DFT results

Calculations on Ac4As3 (space group Pm-3m, No. 221) with r²SCAN+rVV10 yield a total magnetic moment of 0.00 μB per formula unit.
With DFT (r2SCAN), we obtain for LiNiO2 (space group P2/c) a total magnetic moment of 0.00 μB per formula unit.
Calculations on Cu4CaSr2O8 (space group Cmmm, No. 65) with DFT (r2SCAN) yield a total magnetic moment of 0.00 μB per formula unit.
Calculations on Tl2PtS2 (space group Immm) with r²SCAN+rVV10 yield a total magnetic moment of 0.00 μB per formula unit.
With DFT (r2SCAN), we obtain for CeAu2Al (space group Fm-3m) (remark: another spin order may be lower) a total magnetic moment of 0.95 μB per formula unit.
Calculations on MnCsC3N3 (space group Fm-3m, No. 225) with DFT-LDA yield a total magnetic moment of 1.00 μB per formula unit.
Calculations on Co3V (space group P63/mmc, No. 194) with vdW-DF2 yield a total magnetic moment of 0.00 μB per formula unit.
With HSE03, we obtain for CrMoWN3 (space group R32, No. 155) (remark: another spin order may be lower) a total magnetic moment of 2.71 μB per formula unit.
With DFT (PBE), we obtain for MnAsS (space group Pmn21, No. 31) a total magnetic moment of 0.00 μB per formula unit.
With mTASK, we obtain for VMgO3 (space group Cmcm, No. 63) (remark: other calculations of this phase find no net moment) a total magnetic moment of 1.0 μB per formula unit.
With DFT (r2SCAN), we obtain for HfMgAs2 (space group P-3m1, No. 164) a total magnetic moment of 0.00 μB per formula unit.
Calculations on Cr5Mo (space group Cmmm, No. 65) with DFT (r2SCAN) yield a total magnetic moment of 0.11 μB per formula unit.
With DFT (r2SCAN), we obtain for Ti3SiN4 (space group Pm-3m, No. 221) a total magnetic moment of 0.00 μB per formula unit.
With rev-vdW-DF2, we obtain for germanium(IV) sulfide (space group Ibam, No. 72) a total magnetic moment of 0.00 μB per formula unit.
With DFT (r2SCAN), we obtain for PtZr7B8N2 (space group P-6m2, No. 187) a total magnetic moment of 0.00 μB per formula unit.
With DFT (r2SCAN), we obtain for TlZnLaSr (space group P-1, No. 2) a total magnetic moment of 0.00 μB per formula unit.
Calculations on VSi5C6 (space group P3m1, No. 156) with DFT (r2SCAN) (remark: another spin order may be lower) yield a total magnetic moment of 0.99 μB per formula unit.
Calculations on CdI2-type vanadium dichloride with rSCAN (remark: not the ground state) yield a total magnetic moment of 3.0 μB per formula unit.
Calculations on C19H13CoNO5 (space group C2/c, No. 15) with r²SCAN+rVV10 yield a total magnetic moment of 0.00 μB per formula unit.
With DFT-LDA, we obtain for PdTe3Se2 (space group P-3m1, No. 164) a total magnetic moment of 0.00 μB per formula unit.
With DFT (r2SCAN), we obtain for Gd8Nb7O32P (space group C2, No. 5) (remark: the magnetic order is undecided) a total magnetic moment of 0.00 μB per formula unit.
Calculations on Co6FeMn (space group P4/mmm, No. 123) with optB86b-vdW yield a total magnetic moment of 10.73 μB per formula unit.
Calculations on YTiRuO6 (space group P1) with DFT (r2SCAN) yield a total magnetic moment of 0.00 μB per formula unit.
Calculations on Fe4BaS7 (space group Cm, No. 8) with DFT (r2SCAN) yield a total magnetic moment of 0.00 μB per formula unit.